crystal, symmetry, functional, result
Ba2 Co1 N2 Ni1, C2/m, r²SCAN, unit cell volume 252.4 Å³; number of formula units Z 2
Ac3 O7 Ta1, Cmcm, r²SCAN, unit cell volume (44 atoms) 715.4 Å³
Li2SrSiS4, I-42m, HSEsol, unit cell volume (16 atoms) 317.8 Å³
Mn3 Na2 O6 Pd1, P-1, PBE+U, unit cell volume (12 atoms) 185.3 Å³
HfTaTc2, Fm-3m, r²SCAN, unit-cell volume (Z = 4) 263.7 Å³
Al1 As3 Ca3, Pnma, r²SCAN, volume of the unit cell 688.5 Å³; number of formula units Z 4
Na1 O4 Pd3, Pm-3n, r²SCAN, volume of the unit cell 182.1 Å³; number of formula units Z 2
titanium trisulfide, P2_1/m, vdW-DF-cx, cell volume 144.2 Å³; number of formula units Z 2; volume per atom 18.03 Å³
KMg2Zn2P3, R-3m, r²SCAN, "unit cell volume (hexagonal axes, Z = 3) 518.6 Å³"
Sn2GeN4, P21/m, PBEsol, volume of the conventional unit cell (14 atoms) 212.3 Å³; volume per atom 15.16 Å³
Rh3 Sc2 Si5, P4/mnc, r²SCAN, unit cell volume 601.2 Å³; number of atoms in the cell 40; volume per atom 15.03 Å³
Ba2Ga, I4/mcm, PET-MAD-S 1.6 (machine-learned potential), cell volume V 528.2 Å³; number of formula units Z 4
Hf1 Pt2 S1 Se5, P3m1, r2SCAN+rVV10, cell volume V 200.1 Å³; number of formula units Z 1
Al1 Ga1 Se2 Zr6, Amm2, r²SCAN, unit cell volume 426.7 Å³; number of formula units Z 2
rutile stannic oxide, -, WC, cell volume V (Z = 2) 75.51 Å³
Ga7 P4 Sb3, Cm, PET-MAD-S 1.6 (machine-learned potential), volume of the conventional unit cell (Z = 2) 660.4 Å³